Simulation summary

Calculations on orthorhombic lutetium copper strontium selenide LuCuSrSe$_{3}$ (Cmcm) with PBEsol yield a calculated band gap E$_{g}$ of 0.9 eV.